First-principles data

According to r²SCAN+rVV10 with HSE06 band edges, PrCuS2(001) deposited on BAs(110) (remark: 4f levels left out) has a valence offset (film less substrate) of -0.39 eV and a conduction offset (film less substrate) of -0.09 eV.
At the r²SCAN+rVV10 with HSE06 band edges level, Fm-3m Rb2O(111) on I-42d MgGeP2(110) shows a valence offset (film less substrate) of 0.790 eV and a conduction offset (film less substrate) of 1.45 eV.
At the r²SCAN+rVV10 with HSE06 band edges level, Cm ScAl3N4(010) [wurtzite (11-20)] on P-3m1 Tm2O2S(0001) (remark: 4f levels left out) shows a valence offset (film less substrate) of -0.17 eV and a conduction offset (film less substrate) of 0.74 eV.
At the r²SCAN+rVV10 with HSE06 band edges level, Pnnm OsSb2(110) on R-3c LaAlO3(10-14) shows a valence offset (film less substrate) of 2.79 eV and a conduction offset (film less substrate) of -1.57 eV.